Fe$_{3}$Ir in Fm-3m, cubic / r2SCAN meta-GGA / electronic DOS at the Fermi energy: 0.28 per eV per atom